GW (G0W0@r²SCAN) predicts that orthorhombic ZnGaAlO4 (zinc gallium aluminum oxide) (space group Imma) has a theoretical minimum direct energy gap of 6.09 eV, a quasiparticle renormalization factor Z at the VBM of 0.80, a QP weight at the CBM of 0.85, a theoretical band gap with SOC of 5.96 eV and a theoretical min. direct gap (incl. SOC) of 6.09 eV.